{"compound": "rhombohedral Tb6ScMg22", "space_group": "R3m, #160", "method": "DFT-r2SCAN", "unit cell volume (hexagonal axes) [Å³]": 2175, "number of atoms in the cell": 87}
{"compound": "Ru9B7P", "space_group": "Pm", "method": "DFT-r2SCAN", "unit cell volume [Å³]": 183.1, "number of atoms in the cell": 17}
{"compound": "tetragonal Sr2CoWO6", "space_group": "I4/m, #87", "method": "PET-OMat-S (machine-learned potential)", "unit cell volume (Z = 2) [Å³]": 258.4, "volume per atom [Å³]": 12.92}
{"compound": "monoclinic Co2FeCu7", "space_group": "Pm, #6", "method": "EAM (force field)", "unit cell volume [Å³]": 116.9, "number of formula units Z": 1}